Computed values

Calculations on stetindite (CeO4Si) (temperature: 300) with Boltzmann equation in r²SCAN yield a mean lattice thermal conductivity at 300 K by the Boltzmann equation in r2SCAN of 11.20 W/(m K), a lattice thermal conductivity in r2SCAN at 300 K in the worst direction of 10.3 W/(m K), a ratio of the best direction's lattice thermal conductivity to the worst's at 300 K by the Boltzmann equation in r2SCAN of 1.26, a mean width of the phonons, as a share of their frequency, at 300 K by the Boltzmann equation in r2SCAN of 1.17 % and a share of the lattice thermal conductivity that is tunnelling between modes at 300 K by the Boltzmann equation in r2SCAN of 3.01 %.

With Boltzmann equation in r²SCAN, we obtain for Al2Au3CuGa2Te8 (#81) (temperature: 300) a mean lattice thermal conductivity at 300 K by the Boltzmann equation in r2SCAN of 0.35 W/(m K), a lattice thermal conductivity in its worst direction at 300 K by the Boltzmann equation in r2SCAN of 0.30 W/(m K), a ratio of the best direction's lattice thermal conductivity to the worst's at 300 K by the Boltzmann equation in r2SCAN of 1.22 and a mean width of the phonons, as a share of their frequency, at 300 K by the Boltzmann equation in r2SCAN of 7.78 %.